DFT results

Compound; Space group; System; Theory; Remark; Result
ScI3; R-3; interstitial Sc; r²SCAN+rVV10 with HSE06 band edges; further charges may be stable; "transition level above valence band (+3/+2) 1.40 eV; transition level below conduction band (+3/+2) 1.64 eV; transition level above valence band (+2/+1) 1.97 eV; transition level below conduction band (+2/+1) 1.07 eV; transition level above valence band (+1/0) 2.31 eV; transition level below conduction band (+1/0) 0.73 eV"
CaBi₂OsO₈; P2/m, No. 10; -; DFT (r2SCAN); -; "nearest neighbours (Os–O) 1.81 Å; nearest neighbours (Bi–O) 2.15 Å; nearest neighbours (Ca–O) 2.32 Å"
Ir₃Ni; R3̄m, No. 166; -; MACE-MPA-0 (machine-learned potential); -; formation energy 0.03 eV per atom
CeAl₂CmO₆; Imm2, No. 44; -; r²SCAN+U; -; "other spins edge below the valence band top 1.68 eV; other spins edge above the conduction band bottom 0.12 eV"
TiAu4Al; C2/m; -; DFT (r2SCAN); -; "elastic constant (C44) 80.5 GPa; elastic constant (C55) 48.6 GPa; elastic constant (C66) 66.0 GPa; elastic constant (C15) 3.5 GPa; elastic constant (C25) -8.6 GPa; elastic constant (C35) 20.2 GPa"
Be₂V(PO₄)₂; P2₁/c, No. 14; -; r²SCAN+U; -; net magnetic moment 0.00 μB per atom
InSiTe3; P-31m; I on Te's site, in the growth that favours it most; r²SCAN+rVV10 with HSE06 band edges; further charges may be stable; formation energy with Fermi level in mid gap 0.68 eV
Sc₃RhGa₂; P4/mmm, No. 123; -; DFT (r2SCAN); doubtful: the k-mesh, or the interpolation on it, may be too coarse; resistivity at 300 K 28.8 μΩ cm
Rb₂SrPaS₄; P2/m, No. 10; -; r²SCAN+rVV10; -; "electron mass (at 2° from [101]) 2.6 m_e; electron mass (along b) 4.6 m_e; electron mass (at 3° from [10−1]) 11 m_e"
Rh3CuAl2; P4/mmm; neutral Cu vacancy, 24-atom cell; DFT (LDA); -; density of states within about 0.4 eV of the Fermi level 0.673 states/eV per atom
La₄FeOS₆; P6₃mc, No. 186; -; DFT (r2SCAN); -; net magnetic moment 0.33 μB per atom
(1̄12)-oriented LaNi₂AsO₆ surface; P1, No. 1; -; r²SCAN+U+rVV10; -; surface energy 1.11 J/m²